With r2SCAN meta-GGA, we obtain for cubic WBe22(110) surface (space group Fd-3m, #227) (terminated by half a layer of Be over 5 Be) a WF of 4.41 eV.

Calculations on the (111) surface of B2 TiCo (space group Pm-3m) (ending in half a plane of Co over Ti) with r2SCAN meta-GGA yield a WF of 3.62 eV.

Calculations on monoclinic Zr2S3(010) surface (space group C2/m, #12) (slab thickness = 5.4 Å) with r2SCAN meta-GGA (remark: doubtful) yield a WF of 4.42 eV.

With r2SCAN meta-GGA, we obtain for monoclinic Ni2VSn(100) surface (space group C2/m, #12) (terminated by Ni over Sn and Ni) a WF of 3.94 eV.